Q: What does r²SCAN+rVV10 with HSE06 band edges give for NbSb$_2$(10$\bar{1}$) deposited on CuPN$_2$(110) (remark: this method failed a lab check: a barrier's change between two metals on one substrate)?
A: The Schottky barrier height for electrons is 2.13 eV and the Schottky barrier height for holes is 1.16 eV.

Task: estimate the HISS result for a slab cut parallel to the (001) plane of ThN (thorium mononitride) (with a thickness of about 13 Å).
Answer: calculated band-gap energy 0.00 eV

Q: What does r²SCAN+rVV10 give for BrLa$_2$Tc$_2$ [P6$_3$/mmc, No. 194]?
A: The resistivity–mean free path product along the worst axis is 319 ×10⁻¹⁶ Ω m².

Q: What does r²SCAN with HSE06 band edges give for zinc on the scandium site (Zn$_\text{Sc}$) in O$_4$Sc$_2$Zn spinel (remark: further charges may be stable)?
A: The (−/0) thermodynamic transition level above the valence band edge is 1.20 eV and the (−/0) thermodynamic transition level below the conduction band edge is 3.68 eV.

Task: estimate the r²SCAN+rVV10 result for Y6AuTe3S2 [C2/m].
Answer: N(E$_F$) 0.39 per eV per atom

Task: estimate the r²SCAN result for BiBr$_2$Pb$_4$Sb [Imma, No. 74].
Answer: calculated band-gap energy 0.00 eV

Q: What does r²SCAN give for AgMo$_2$Pt [Pmm2, No. 25]?
A: The D(E) averaged from about 0.2 eV below to about 0.2 eV above E$_F$ is 0.536 states/eV per atom, the ⟨v$_F$⟩ is 4.245 10⁵ m/s, the ħω_p (directional average) is 4.730 eV and the directionally averaged resistivity–mean free path product is 11.79 10⁻¹⁶ Ω m².

Task: estimate the r²SCAN+rVV10 result for AsCdP [Pna2$_1$, No. 33].
Answer: formation enthalpy -0.12 eV per atom

Task: estimate the SevenNet-l3i5 (machine-learned potential) result for Ba2PBr [R-3m] (remark: without LO-TO splitting).
Answer: highest phonon wavenumber at q = 0 (without LO–TO splitting) 196 cm-1

Q: What does r²SCAN with HSE06 band edges give for a largely disordered Sr$_3$Ag gate on a-HfO$_2$, with 4.5 interfacial O atoms per nm² (remark: a learned potential made the glass; doubtful)?
A: The Schottky barrier height for holes is 4.528 eV.

Q: What does r²SCAN give for Cr$_3$MoN [Pm$\bar{3}$m, No. 221]?
A: The calculated band-gap energy is 0.00 eV.

Q: What does MS1 give for a neutral Sn-on-Pt antisite in Ta6PtSn [Pm-3] (32-atom cell, from the pure elements)?
A: The defect formation energy is 1.19 eV.

Q: What does r²SCAN+U give for CoO$_6$Pb$_2$Zn [R3, No. 146]?
A: The N(E$_F$) is 0.033 per eV per atom.

Task: estimate the r²SCAN result for Hf4GaSi [P4/mcc].
Answer: absolute value of eQV_zz/h at the gallium nucleus 29.4 MHz, highest Ga NQR frequency 14.7 MHz, zz component of the Si electric-field-gradient tensor in its principal axis system 4.52 ×10²¹ V/m² and η$_Q$(Si) 0.00

Q: What does r²SCAN give for the (10-17) surface of BaB2O4 [R-3c] (ending in O over O (out of BO), B, BaO2, B (out of BO) and 2 O, from the bulk band edges)?
A: The valence band maximum below the vacuum level is 6.76 eV.

Task: estimate the r²SCAN result for Bi$_2$NiRuZr$_2$ [I$\bar{4}$2d, No. 122] (at 600 kelvin).
Answer: lattice component of thermal conductivity (κ$_l$) 4.9 W/m·K, lattice thermal conductivity without isotope scattering 4.9 W/m·K, phonon thermal conductivity for a grain size of 100 nm 3.5 W/m·K, lattice thermal diffusivity (D$_{lat}$) 2.5 mm²/s, C$_V$ 1.94 MJ/(m³ K) and specific-heat-weighted anharmonic phonon linewidth in percent of frequency 1.3

Q: What does r²SCAN give for CoFe$_7$ [Im$\bar{3}$m, No. 229]?
A: The volume-normalized absorption cross section of a small nanosphere in water (400–700 nm) is 14 μm²/μm³ and the volume-normalized absorption cross section of a small nanosphere in water (700–1350 nm) is 6.1 μm²/μm³.

Q: What does r²SCAN+U give for NiGa2O4 [P4122] (at 600 K)?
A: The lattice thermal conductivity along the a axis within a single 100 nm grain is 7.6 W/m·K, the lattice thermal conductivity along the b axis within a single 100 nm grain is 7.6 W/m·K and the intragranular κ$_{lat}$ along the c axis (grain size 100 nm) is 7.9 W/m·K.

Q: What does r²SCAN+U give for K$_2$Ni(SeO$_4$)$_2$·6H$_2$O [P2$_1$/c, No. 14]?
A: The K 3p orbital occupancy per atom is 6.0, the centre of gravity of the occupied K 3p states with respect to the top of the valence band is -11.27 eV, the Ni 3d orbital occupancy per atom is 8.2, the centre of gravity of the occupied Ni 3d states with respect to the top of the valence band is -1.77 eV, the H 1s orbital occupancy per atom is 0.4 and the centre of gravity of the occupied H 1s states with respect to the top of the valence band is -6.98 eV.

Task: estimate the r²SCAN result for O$_2$TbTeY [P2$_1$/m, No. 11].
Answer: effective mass of electrons at an angle of 13° to [10$\bar{1}$] 0.44 m₀, electron effective mass along b 0.92 m₀ and effective mass of electrons at an angle of 21° to [101] 0.94 m₀

Q: What does r²SCAN give for AsC$_2$SbTa$_4$ [P$\bar{6}$m2, No. 187]?
A: The Ta 5d orbital occupancy per atom is 4.0, the Ta 5d-band center vs. E$_F$ (occupied states) is -4.03 eV, the C 2p orbital occupancy per atom is 3.3, the C 2p-band center vs. E$_F$ (occupied states) is -5.34 eV, the Sb 5s orbital occupancy per atom is 1.5 and the Sb 5s-band center vs. E$_F$ (occupied states) is -10.64 eV.

Task: estimate the HSE result for Al$_3$Ti$_2$W [Cmmm, No. 65].
Answer: calculated band-gap energy 0.00 eV

Task: estimate the r²SCAN result for BiCu$_6$SbSe$_8$ [Amm2, No. 38].
Answer: d$_{max}$ from Sb to its first coordination shell 2.689 Å

Q: What does Boltzmann equation in PET-MAD, on a structure that the potential relaxed and DFT didn't give for ScAsTe3 [R3m] (temperature: 300)?
A: The isotropic average of the lattice thermal conductivity κ$_l$ at 300 K from MLP-based BTE calculations is 1.86 W/m·K, the κ$_L$ along the highest-κ$_L$ direction (BTE, MLIP, 300 K) is 2.49 W/m·K, the lattice thermal conductivity along the least conductive direction at 300 K (BTE, machine-learned potential) is 0.59 W/m·K, the κ$_L$ anisotropy (max/min) at 300 K from the phonon BTE with an ML potential is 4.22, the average isotopically pure lattice thermal conductivity at 300 K (BTE, machine-learning potential) is 1.87 W/m·K and the mean relative phonon linewidth at 300 K (BTE, machine-learning potential) is 3.25 %.

Q: What does r²SCAN give for AgF$_4$Sr [C2/m, No. 12]?
A: The hydrostatic pressure coefficient of the energy gap is 3.1 meV/GPa, the calculated band gap volume deformation potential is -0.15 eV, the calculated dE_g^dir/d ln V is -0.04 eV, the log-log slope of magnetic moment versus volume is 0.11 and the bulk modulus is 49.5 GPa.

Task: estimate the r²SCAN shifted to the HSE06 gap result for Cu$_4$O$_9$P$_2$ [P$\bar{1}$, No. 2].
Answer: refractive index at 589 nm nearly normal to the ac plane 1.82, index of refraction at 589 nm for light polarized 49° from the c-axis 1.96 and refractive index n at 26° from [100] (λ = 589 nm) 1.97

Task: estimate the r²SCAN result for Ca$_3$CoO$_6$Rh [R$\bar{3}$c, No. 167].
Answer: average volume per atom 11.8 Å³/atom

Q: What does GGA-PBEsol give for AlB$_2$GaO$_7$Sr [R3, No. 146] (ε$_{biax}$ = -1.5% in the (0001) plane)?
A: The min. optical phonon freq. at Γ (imag. as negative) is -36.07 cm-1.

Q: What does r²SCAN give for HfRh6Al5 [Cmmm]?
A: The ⟨ε$_2$^inter⟩ (800–2500 nm) is 26.

Task: estimate the r²SCAN result for IrMg$_5$Y [Cmcm, No. 63].
Answer: N(E$_F$) 0.37 per eV per atom

Task: estimate the r²SCAN result for BaGa$_2$Si$_2$Sr$_2$ [Immm, No. 71].
Answer: reflectance at 450 nm 42 %, reflectance at 550 nm 43 %, reflectance at 633 nm 40 % and reflectance at 650 nm 39 %

Q: What does r²SCAN give for CaCu$_2$O$_{20}$Si$_8$ [P$\bar{4}$2$_1$c, No. 114]?
A: The r2SCAN gap without SOC is 1.78 eV.